r2SCAN predicts that Rb2CaMgSb2 in P-4m2 (on the lattice of Rb2CaMgBi2) has a shear modulus (VRH average) of 11.12 GPa, a polycrystalline Young's modulus (Hill) of 27.23 GPa, an elastic stiffness constant C$_{11}$ of 39.51 GPa, an elastic stiffness constant C$_{12}$ of 6.32 GPa and an elastic stiffness constant C$_{13}$ of 9.07 GPa.
HSE06 predicts that PbSn3Te4 in Cmmm has a computed electronic band gap of 0.4 eV.
r2SCAN+rVV10 gives C$_{16}$H$_{18}$ClNO$_2$S in P-1 a main component V$_{zz}$ of the EFG tensor at N of -7.35 ×10²¹ V/m², a η of the EFG at N of 0.31, a magnitude of the N quadrupole coupling constant of 3.63 MHz, a maximum nitrogen nuclear quadrupole resonance (NQR) frequency of 3.00 MHz, a main component V$_{zz}$ of the EFG tensor at S of -18.1 ×10²¹ V/m² and a η of the EFG at S of 0.24.
the RPA on a reaction (on r2SCAN's orbitals) predicts that rhombohedral BaPtH6 in R-3m has an energy cost of H$_2$ loss within the random-phase approximation (RPA) of 0.24 eV per molecule.
r2SCAN predicts that the (110) surface of PrRu4B4 in P42/n has a workfunction of 3.0 eV.
HSE06 predicts that the (010) face of Sr$_5$Al$_2$As$_6$ in Pbam (outermost layer half a plane of Sr, subsurface Sr and As, from the bulk band edges) has an E$_{vac}$ − E$_{VBM}$ of 2.7 eV.
HSE06 predicts that Nd at the Cd position in MgCd$_3$Se$_4$ in P-43m (remark: 4f levels left out) has an E(+1/0) - E$_{VBM}$ of 2.01 eV and an E$_{CBM}$ - E(+1/0) of 0.03 eV.
r2SCAN+rVV10 predicts that the (310) surface of cubic Ca3AsBr3 in Pm-3m (CaAs (out of CaAsBr) termination above a half layer of Ca2Br2, CaAs (out of CaAsBr) and Ca2Br2 and, on the other side, Br (out of CaAsBr) termination above a half layer of Ca2Br2, Br (out of CaAsBr) and Ca2Br2) has an average surface energy of 0.58 J/m2, a height of occupied surface states above the valence-band maximum (VBM) of 0.53 eV and a half the trace of the mean surface stress tensor (tensile positive) of 0.5 N/m.
r2SCAN predicts that Ni$_7$Cu$_2$ in P-62m has a DOS near E$_F$ (about ±0.2 eV) of 0.955 states/eV per atom, a spin polarization near E$_F$ of -70.04 % and a max. atomic spin moment m$_s$ of 0.801 μB.
r2SCAN with HSE06 band edges gives Pb at the Bi position in BaBi$_2$B$_4$O$_{10}$ in P2$_1$/c (site 4e at 0.27 0.65 0.63, in the growth that favours it most) an E$_{form}$ at the VBM (q = 0) of 0.75 eV and an E$_{form}$ at the VBM (q = -1) of 2.25 eV.
r2SCAN predicts that the (10-10) face of La$_5$Si$_3$O$_{13}$ in P6$_3$/m has a specific surface energy of 0.5 J/m2.
r2SCAN gives the (100) face of GePN$_3$ in P2$_1$ an E$_{vac}$ − E$_{VBM}$ of 7.6 eV.
r2SCAN gives Zr$_5$FeBi$_3$ in P-62m a normalized volume derivative of the magnetic moment, (V/M)(dM/dV) of 0.84 and a K of 106 GPa.
r2SCAN gives GeSi7 in R3m a G-modulus of 67 GPa and an E of 163 GPa.
r2SCAN+rVV10 gives C$_{14}$H$_{18}$BrNO$_4$S in P2$_1$ a computed smallest direct gap of 4.41 eV.
r2SCAN+rVV10 predicts that RbTlCu$_2$Cl$_4$ in I222 has a CBM effective mass of 2.70 m_e.
HSE06 gives Sb on Si's site in amorphous HfSiO4 (mean over sites) (remark: this method failed its lab check; a learned potential made the glass) an E(+1/0) - E$_{VBM}$ of 2.79 eV, an E$_{CBM}$ - E(+1/0) of 3.15 eV, an E(0/−1) - E$_{VBM}$ of 2.06 eV, an E$_{CBM}$ - E(0/−1) of 3.88 eV, an E(+1/−1) - E$_{VBM}$ of 2.42 eV and an E$_{CBM}$ - E(+1/−1) of 3.52 eV.
r2SCAN+rVV10 gives a film of cubic Si(111) on rhombohedral IrF$_3$(0001) a separation work of 4.04 J/m2 and a closest atomic contact across the interface of 1.66 Å.
r2SCAN+rVV10 shifted to the HSE06 gap predicts that Ca$_3$DyBi$_3$ in Cc has a n(0) of 3.70, an optical permittivity ε$_{opt}$ of 13.7, a real part of the complex refractive index at 589 nm of 4.10, a birefringence in the long-wavelength limit of 0.090, a birefringence (λ = 589 nm) of 0.165 and a direct absorption onset at α = 1 μm⁻¹ of 1.13 eV.
r2SCAN gives SrPd9Ga3 in C2/m an electronic density of states at the Fermi level N(E$_F$) of 0.38 per eV per atom.
r2SCAN gives Mg3InN in Pm-3m a G-modulus of 51 GPa and an E of 125 GPa.
r2SCAN+rVV10 gives the (001) face of Ag$_2$CdSiTe$_2$Se$_2$ in C2 (outermost layer half a plane of Cd, subsurface Te, from the bulk band edges) an E$_{vac}$ − E$_{VBM}$ of 5.4 eV.
r2SCAN predicts that BaIrAgIn$_2$ in P4/mmm has an imaginary dielectric function ε$_2$ (interband only) at 3 eV of 17 and an imaginary dielectric function ε$_2$ (interband only) at 5 eV of 6.0.
r2SCAN gives ZrCo$_2$Ge$_3$ in I4/mmm (-1% biaxial strain in the (001) plane) a cell parameter a of 3.876 Å, a cell parameter along the c axis of 23.89 Å, a mass density of 7.901 g/cm³, an average nearest-neighbor distance of 2.373 Å, a distance from cobalt to the closest atom in its first coordination shell of 2.250 Å and a maximum distance from Co to its first-shell neighbors of 2.345 Å.
r2SCAN+U+rVV10 gives MnGeBr$_4$ in C2/m a bulk/shear modulus ratio of 1.92, a compressional wave velocity of 2.82 km/s, a shear sound velocity of 1.57 km/s, a mean sound speed of 1.75 km/s, a Debye temperature (Θ$_D$) of 171 K and a minimal lattice thermal conductivity (k$_{min}$) of 0.36 W/m·K.
HSE06+D3 predicts that tetraindium triselenide in Pnnm has a volume of 26 Å^3/atom.
r2SCAN+rVV10 shifted to the HSE06 gap gives Mg$_3$Cd$_2$O$_4$(OH)$_2$ in P-3m1 a direct absorption onset at α = 1 μm⁻¹ of 4.09 eV, a computed optical absorption onset relative to E$_g$ of 0.59 eV, a direct absorption onset at α = 10 μm⁻¹ of 4.60 eV, a direct absorption coefficient at 589 nm of 0.00 per μm and a η$_{max}$ of an ideal 0.5 μm thick solar cell (direct transitions only) of 0.4 %.
PBEsol + spin-orbit coupling gives ScZrBi in P4/nmm a ħω_p of 3.3 eV, an rms Fermi velocity of 0.33 ×10⁶ m/s, a DOS at E$_F$ summed over both spin channels of 0.94 per eV per atom, an electron–phonon coupling constant λ of 0.47, a transport electron-phonon coupling constant of 0.49 and a phonon energy at which the cumulative transport electron-phonon coupling reaches half its total of 15 meV.
r2SCAN predicts that Mg$_6$AuIn in P-6m2 has a main component V$_{zz}$ of the EFG tensor at In of -2.39 ×10²¹ V/m², a η of the EFG at In of 0.00, a magnitude of the In quadrupole coupling constant of 44.7 MHz and a maximum indium nuclear quadrupole resonance (NQR) frequency of 7.45 MHz.
r2SCAN+D4 predicts that the (011) face of (BF$_3$)(CF$_4$)$_2$(SeF$_4$) in P1 has a specific surface energy of 0.1 J/m2.
r2SCAN+rVV10 gives AuGa$_2$Se$_4$ in P-42m a mean Bader charge on gold atoms of 0.06 e, a mean Bader charge on gallium atoms of 1.05 e and a mean Bader charge on selenium atoms of -0.54 e.
r2SCAN gives Zr$_8$FeIr$_3$ in C222 an electronic density of states at the Fermi level N(E$_F$) of 0.79 per eV per atom.